SG4 gives SnGa₂NiAg₂La₃ (space group Imm2, no. 44) a N(E) within ~0.4 eV of E_F of 0.695 states/eV per atom. r²SCAN gives W substituting for Ta (site 2 of 4) in Ta4Nb4CN3 (space group P3m1) (1 in 16) a N(E) within ~0.4 eV of E_F of 0.400 states/eV per atom. mBEEF predicts that Ni2MnFe (space group Pmm2) has a N(E) within ~0.4 eV of E_F of 0.755 states/eV per atom, a spin polarization around the Fermi energy of -31.61 % and a maximum spin magnetic moment on a single atom of 3.465 μB. HSE gives an Ag atom occupying a Ru lattice site in Ga₃RuTb (space group Pm-3m, no. 221) (1 in 6) a N(E) within ~0.4 eV of E_F of 0.286 states/eV per atom, a spin polarization around the Fermi energy of 0.01 % and a maximum spin magnetic moment on a single atom of 6.063 μB. r²SCAN gives a neutral Pd vacancy (site 3 of 4) in Pd₉Cr₂Nb (space group P4/mmm, no. 123) (48-atom cell) a N(E) within ~0.4 eV of E_F of 0.791 states/eV per atom, a spin polarization around the Fermi energy of 46.39 %, a total magnetization of the cell of 26.87 μB and a maximum spin magnetic moment on a single atom of 3.537 μB. r²SCAN gives NbBaP₂O₈ (space group C2/m, no. 12) (+1.5% uniaxial strain along [100]) (remark: doubtful: a missing or small moment may come from starting with too little spin, or none) a N(E) within ~0.4 eV of E_F of 0.438 states/eV per atom. GGA-PBEsol predicts that Ir₃RuNb₂ (space group P2/m, no. 10) (remark: doubtful: it relaxed to a cell whose proportions differ from the given one's by over 8%) has a N(E) within ~0.4 eV of E_F of 0.544 states/eV per atom. vdW-DF-cx gives Ba3Sc2HfO9 (space group P-3m1) (+0.5% biaxial strain in the (0001) plane) a N(E) within ~0.4 eV of E_F of 0.798 states/eV per atom, an E_strain of 0.331 meV/atom and a ⟨σ_∥⟩ (tension positive) of 1.197 GPa. DFT-LDA predicts that neutral Se on the Tl site in TlNi₂Se₂ (space group I4/mmm, no. 139) (25-atom cell) has a N(E) within ~0.4 eV of E_F of 0.918 states/eV per atom. HSE gives Au₄MgP₂ (space group P4₂/mnm, no. 136) a N(E) within ~0.4 eV of E_F of 0.127 states/eV per atom. r²SCAN predicts that B2 InYb (remark: doubtful: the average over energy may be far from the value at the Fermi level itself, and can even change the other way) has a N(E) within ~0.4 eV of E_F of 5.383 states/eV per atom. r²SCAN predicts that Cr3Ge (space group Pm-3n) has a N(E) within ~0.4 eV of E_F of 0.725 states/eV per atom. GGA-PBEsol gives a neutral Cu-on-Pt antisite in PtNiCuAl3 (space group P3m1) (36-atom cell) a N(E) within ~0.4 eV of E_F of 0.267 states/eV per atom. DFT-LDA gives Hf substituting for Ti in Ti2In5 (space group P4/mbm) (1 in 8) a N(E) within ~0.4 eV of E_F of 0.681 states/eV per atom. GGA-PBEsol predicts that Tl2TcFCl5 (space group I4mm) (remark: doubtful: the average over energy may be far from the value at the Fermi level itself, and can even change the other way) has a N(E) within ~0.4 eV of E_F of 0.823 states/eV per atom. HSE predicts that Cu₄Ni₄Ca₃ (space group I-42m, no. 121) has a N(E) within ~0.4 eV of E_F of 0.268 states/eV per atom. r²SCAN gives a neutral C vacancy (next to 3 Nb and 1 Si) in Ti₂NbSi₂C₅ (space group P3m1, no. 156) (30-atom cell) a N(E) within ~0.4 eV of E_F of 0.320 states/eV per atom. r²SCAN predicts that a Li atom occupying a Ti lattice site (12-fold site) in Ti₅Se₄ (space group I4/m, no. 87) (6.67% Li) has a N(E) within ~0.4 eV of E_F of 0.697 states/eV per atom. DFT-LDA gives a Ca atom occupying a Mg lattice site in Ag₇MgBa₂ (space group P-4m2, no. 115) (1 in 4) a N(E) within ~0.4 eV of E_F of 0.393 states/eV per atom. r²SCAN gives a neutral Sr vacancy in Sr2Pd3InGe4 (space group P-4m2) (30-atom cell) a N(E) within ~0.4 eV of E_F of 0.441 states/eV per atom. r²SCAN predicts that Nb₃CN₂ (space group Cmc2₁, no. 36) has a N(E) within ~0.4 eV of E_F of 0.336 states/eV per atom. GGA-PBEsol gives AgGe₂Te₃ (space group C2/c, no. 15) (-1% biaxial strain in the (010) plane) a N(E) within ~0.4 eV of E_F of 0.418 states/eV per atom, an E_strain of 1.691 meV/atom and a ⟨σ_∥⟩ (tension positive) of -1.024 GPa. vdW-DF predicts that Pd2AgCu3 (space group P4/mmm) has a N(E) within ~0.4 eV of E_F of 0.286 states/eV per atom. rev-vdW-DF2 gives CoMgO₂ (space group P4/mmm, no. 123) (remark: not the ground state) a N(E) within ~0.4 eV of E_F of 0.799 states/eV per atom, a spin polarization around the Fermi energy of -58.25 % and a maximum spin magnetic moment on a single atom of 1.981 μB. MS2 gives CuNiAl12 (space group R-3) a N(E) within ~0.4 eV of E_F of 0.386 states/eV per atom. OFR2 predicts that In₂Se (space group C2/m, no. 12) has a N(E) within ~0.4 eV of E_F of 0.188 states/eV per atom. DFT-LDA gives a Mn atom occupying a Ti lattice site in NiAs-type TiSe (space group P6₃/mmc, no. 194) (1 in 18) a N(E) within ~0.4 eV of E_F of 0.963 states/eV per atom, a spin polarization around the Fermi energy of -2.77 %, a total magnetization of the cell of 2.564 μB and a maximum spin magnetic moment on a single atom of 3.487 μB. vdW-DF3-opt2 predicts that Na2N2Cl (space group C2/m) has a N(E) within ~0.4 eV of E_F of 0.421 states/eV per atom. r²SCAN gives Fe₂LiB₂ (space group I4/mmm, no. 139) (on the lattice of MgFe2B2) a N(E) within ~0.4 eV of E_F of 0.416 states/eV per atom, a maximum spin magnetic moment on a single atom of 2.108 μB and a μ_orb of the most magnetic element of 0.041 μB. HSE predicts that Zn₂Hg₃Mg₃O₈ (space group P4mm, no. 99) has a N(E) within ~0.4 eV of E_F of 0.040 states/eV per atom. HSE predicts that a C atom occupying an O lattice site (4-fold site) in Nb₄BaO₆ (space group Cmmm, no. 65) (1 in 18) has a N(E) within ~0.4 eV of E_F of 0.203 states/eV per atom. vdW-DF3-opt1 predicts that a neutral In vacancy (site 2 of 2) in In₃CuAu₁₂ (space group Amm2, no. 38) (32-atom cell) has a N(E) within ~0.4 eV of E_F of 0.321 states/eV per atom.